formula  symmetry  theory  remark  result
LiPtGa  P63/mmc  r2SCAN+rVV10  -  unit cell volume 86.18 Å³; number of atoms in the cell 6
Ca7Pb2Ge7F48  P1, no. 1  r2SCAN  -  unit-cell volume (Z = 1) 933.1 Å³; volume per atom 14.58 Å³
Zn3In2O6 (zinc indium oxide)  R3m, no. 160  r2SCAN  -  volume of the unit cell (hexagonal axes, 33 atoms) 419.8 Å³
CsBrF2  R-3m, no. 166  PET-MAD-S 1.6 (machine-learned potential)  -  volume of the unit cell (hexagonal axes, Z = 3) 283.0 Å³; volume per atom 23.59 Å³
Sr6Br7Cl5  Amm2  r2SCAN+rVV10  -  cell volume 1298 Å³; number of atoms in the cell 36
Sc2ZnN (scandium zinc nitride)  Cmcm, no. 63  MACE-MPA-0 (machine-learned potential)  -  unit-cell volume 244.9 Å³; number of formula units Z 4
SrMgAg5  I-4m2  r2SCAN  -  conventional cell volume (14 atoms) 289.5 Å³; volume per atom 20.68 Å³
InAlSe3 (indium aluminum selenide)  R32, no. 155  MACE-MPA-0+D3(BJ) (machine-learned potential)  -  cell volume V (hexagonal axes) 682.6 Å³; number of atoms in the cell 30
BaBi2O6  P-31m  r2SCAN  -  cell volume 157.3 Å³; number of atoms in the cell 9; volume per atom 17.48 Å³
Tl2TeI6  P21/c  revPBE+D3  D3 may have made this false  unit-cell volume 779.2 Å³; number of formula units Z 2
TlCl (thallium chloride)  Cmcm, no. 63  LDA  -  unit cell volume 220.3 Å³; number of formula units Z 4
Ta3MgN (tantalum magnesium nitride)  Cmcm, no. 63  r2SCAN  -  cell volume V (20 atoms) 310.9 Å³
Zr3BTe  Cmcm, no. 63  r2SCAN  -  unit cell volume 390.8 Å³; number of formula units Z 4; volume per atom 19.54 Å³
Pb4SSe3  P4/mmm, no. 123  LDA  -  unit-cell volume 213.9 Å³; number of formula units Z 1
Cs2TaCl4I2  I4/mmm, no. 139  r2SCAN+SOC  -  conventional cell volume 647.3 Å³; number of atoms in the cell 18; volume per atom 35.96 Å³
ordered FrMnBr2.5Cl0.5  Amm2, no. 38  r2SCAN+rVV10  not the ground state  unit cell volume 641.1 Å³; number of atoms in the cell 20
half-Heusler LiCaP  -  r2SCAN  -  unit cell volume (Z = 4) 273.4 Å³; volume per atom 22.78 Å³
intermetallic AuCuIn2Sn4  P2/m, no. 10  r2SCAN  -  cell volume V 199.6 Å³; number of atoms in the cell 8
Mg2Se3S  Pm  PET-MAD-S 1.6 (machine-learned potential)  -  volume of the conventional unit cell 141.2 Å³; number of atoms in the cell 6
ScY2InO6 (scandium yttrium indium oxide)  R3, no. 146  MACE-MPA-0 (machine-learned potential)  -  unit cell volume (hexagonal axes) 410.7 Å³; number of atoms in the cell 30
In5Al2P4As3  R3m, no. 160  PET-OMat-S (machine-learned potential)  -  cell volume V (hexagonal axes, 42 atoms) 1093 Å³
Sn2Pb3S3Se2  R-3m, no. 166  r2SCAN  -  volume of the unit cell (hexagonal axes) 807.2 Å³; number of formula units Z 3; volume per atom 26.91 Å³
La3AuO6 (lanthanum gold oxide)  P2/m, no. 10  SevenNet-0+D3(BJ) (machine-learned potential)  -  unit cell volume 153.6 Å³; number of formula units Z 1
Li2CdSiSe2Te2  C2, no. 5  AM05  -  volume of the conventional unit cell 429.5 Å³; number of formula units Z 2